r²SCAN run on amorphous SiO2/largely crystalline HfO2 with a layer of Bi oxide (remark: a learned potential made the glass) finished: V_t shift = -0.673 V, added thickness = 3.149 angstrom, energy relative to the crystalline oxide, normalised per cation = -0.387 eV
r²SCAN run on amorphous-SiO2/mostly crystalline HfO2 interface with an oxide layer of Ac and Y in a 75:25 ratio (remark: a learned potential made the glass) finished: V_t shift = -0.555 V, added thickness = 3.167 angstrom, energy relative to the crystalline oxide, normalised per cation = -0.505 eV